Computed values

DFT-r2SCAN predicts that MnFe64Si63 (Pm-3m, #221) has a unit cell volume of 1299 Å³ and a number of formula units Z of 1.

DFT (LDA) gives H2CdSnO4 (Pm, #6) a unit cell volume of 77.63 Å³ and a number of formula units Z of 1.